CuV2(P2O7)2 (space group P2_1/c, #14) by r²SCAN+U → μ_0M_s 0.13 T